According to rVV10, SnGe3TeSe3 in Pm has a unit-cell volume (8 atoms) of 218.6 Å³.
According to r2SCAN, Mg2 O8 Pt3 in No. 186 has a unit cell volume of 295.4 Å³ and a number of formula units Z of 2.